r2SCAN, harmonic, at constant volume run on BaS₈ in P2/c finished: harmonic heat capacity at 298 K by r2SCAN = 199.8 J/(mol K)
r2SCAN, harmonic, at constant volume run on Lu6WBi2 in P-62m finished: harmonic heat capacity at 298 K by r2SCAN = 220.5 J/(mol K)
r2SCAN, harmonic, at constant volume run on InAl(BO3)2 in R-3 finished: harmonic heat capacity at 298 K by r2SCAN = 148 J/(mol K)
r2SCAN, harmonic, at constant volume run on calcium ferrite-type CaAl₂O₄ in Pnma finished: harmonic heat capacity at 298 K by r2SCAN = 120.4 J/(mol K); vs experimental value: CaAl2O4 (P21/c): heat capacity 120.8 J/(mol K) (298.15 K)
r2SCAN, harmonic, at constant volume run on rocksalt ScBi finished: harmonic heat capacity at 298 K by r2SCAN = 48.0 J/(mol K)
r2SCAN, harmonic, at constant volume run on ScAg₂ in I4/mmm finished: harmonic heat capacity at 298 K by r2SCAN = 71.7 J/(mol K)
r2SCAN, harmonic, at constant volume run on Ti₃Mo₂Ge₃ in P6₃/mcm finished: harmonic heat capacity at 298 K by r2SCAN = 183.2 J/(mol K)
r2SCAN, harmonic, at constant volume run on Sc₂GeTe₄ in C2/m finished: harmonic heat capacity at 298 K by r2SCAN = 169.4 J/(mol K)